## Sr3CuRhO6 (C2/c), (010) surface, ending in Sr2O2 over Sr, from the bulk band edges
DFT-HSE06 results
surface electron affinity: 2.22 eV

## CaIr2P2 (0001) surface (P3221, No. 154), outermost layer a half-occupied layer of Ir, subsurface P, from the bulk band edges
DFT-HSE06 results
surface electron affinity: 3.69 eV

## KNaCdSnS4 (100) surface (I-4, No. 82), t_film = 17.4 Å
sX-LDA results
surface electron affinity: 4.19 eV

## SnB4S7 (010) surface (Pmn21, No. 31), outermost layer Sn, subsurface B2S2, from the bulk band edges
DFT-HSE06 results
surface electron affinity: 2.09 eV